First-principles data

Formula, Symmetry, Method, Result
hexagonal GaPt2Sn, P6_3/mmc, DFT (r2SCAN), conventional cell volume (Z = 2) 140.6 Å³
rhombohedral Al2In2NSb3, R3m, MACE-MPA-0 (machine-learned potential), "cell volume (hexagonal axes, Z = 3) 653.9 Å³"
Ni2GeSi, Pmn21, DFT-PBEsol, volume of the unit cell 99.97 Å³; number of formula units Z 2; volume per atom 12.50 Å³
hexagonal P2SrTl2, P6_3/mmc, DFT-PBEsol, volume of the unit cell 271.1 Å³; number of formula units Z 2
perovskite O3TiY, -, HSE06+D3, unit cell volume 223.8 Å³; number of atoms in the cell 20
monoclinic SSe6Ta2TeW2, Cm, HSE06+D3(BJ), unit cell volume 477.4 Å³; number of formula units Z 2; volume per atom 19.89 Å³
AlGdO3 perovskite, Pnma, DFT (r2SCAN), unit-cell volume (Z = 4) 207.2 Å³
rhombohedral BiSb2Te4, R-3m, optB86b-vdW, "cell volume (hexagonal axes, 21 atoms) 687.8 Å³; volume per atom 32.75 Å³"
MgV2Se4, C2/m, r2SCAN+rVV10, unit cell volume (Z = 2) 283.6 Å³
monoclinic O6SnTa2, C2/c, DFT (r2SCAN), unit-cell volume (Z = 4) 468.9 Å³
cubic Pd3S4, Fd-3m, DFT (r2SCAN), unit-cell volume 1012 Å³; number of formula units Z 8; volume per atom 18.08 Å³
orthorhombic C3Ta2Ti, Immm, DFT-PBEsol, unit-cell volume 127.4 Å³; number of formula units Z 2
trigonal S6SeSn2TaTeV, P3m1, rVV10, unit cell volume 277.8 Å³; number of atoms in the cell 12
Co6Cd2CN, P4/mmm, DFT-PBE, cell volume 113.9 Å³; number of atoms in the cell 10
orthorhombic GePd5PtSi2, Amm2, DFT-PBEsol, volume of the unit cell 257.9 Å³; number of atoms in the cell 18
cubic CeO8Zr3, Pm-3m, MACE-MPA-0 (machine-learned potential), unit cell volume 143.5 Å³; number of atoms in the cell 12; volume per atom 11.96 Å³
orthorhombic Cd2HgSeTe2, Imm2, optB88-vdW, unit cell volume (Z = 2) 408.2 Å³
tetragonal Al2CaPd2, I4/mmm, DFT (r2SCAN), unit cell volume 378.2 Å³; number of formula units Z 4; volume per atom 18.91 Å³
Y2MgAu4Al3, P-4m2, DFT (r2SCAN), cell volume 199.8 Å³; number of formula units Z 1
ScAsTe, P213, DFT (r2SCAN), volume of the unit cell (Z = 4) 319.4 Å³
trigonal BH3O3, P3_2, r2SCAN+rVV10, cell volume (42 atoms) 365.8 Å³
monoclinic B13Be2Y, C2/m, DFT (r2SCAN), conventional cell volume 510.7 Å³; number of formula units Z 4
Sr2Au6In, Fm-3m, DFT (r2SCAN), cell volume 861.5 Å³; number of formula units Z 4
cubic GeOs, P2_13, DFT (r2SCAN), unit cell volume 117.9 Å³; number of atoms in the cell 8; volume per atom 14.74 Å³
monoclinic Cl4LiOTa, C2/m, r2SCAN+rVV10, cell volume (Z = 2) 290.1 Å³; volume per atom 20.72 Å³
Gd4PdO7, C2/m, DFT-PBEsol, cell volume (Z = 2) 322.8 Å³
orthorhombic BeHg3S2Se2, Fmm2, DFT (r2SCAN), unit-cell volume (Z = 4) 770.0 Å³; volume per atom 24.06 Å³
trigonal AgPdSn2, P-3m1, DFT-PBEsol, conventional cell volume (Z = 1) 83.99 Å³
cubic GaLi2Pd, F-43m, PET-MAD-S 1.6 (machine-learned potential), volume of the unit cell (Z = 4) 220.8 Å³
monoclinic CoFe2Ni3, P2/m, PET-OMat-S (machine-learned potential), unit cell volume (6 atoms) 66.53 Å³
trigonal CO8Si3, P3m1, DFT-PBEsol, volume of the conventional unit cell 181.9 Å³; number of formula units Z 1
triclinic O7PbV2, P-1, r2SCAN+U, unit cell volume (20 atoms) 345.0 Å³